Simulation summary

Task: estimate the HSE06 hybrid DFT result for phenakite-type Be2GeO4.
Answer: calculated energy gap 6.2 eV

Q: What does r2SCAN+rVV10 give for K3LiNp2S6 (C2/m)?
A: The electron effective mass m_e* along the b direction is 4.9 m_e and the electron effective mass along [100] is 14 m_e.